When rhombohedral IrSrBaGe (space group R3m, No. 160) is calculated with r2SCAN+rVV10, the conventional cell volume (hexagonal axes) is 413.5 Å³ and the number of formula units Z is 3.

We ran r2SCAN+U+rVV10 on CuVO3 (space group R3c) and found that its conventional cell volume (hexagonal axes) is 297.3 Å³ and its number of atoms in the cell is 30.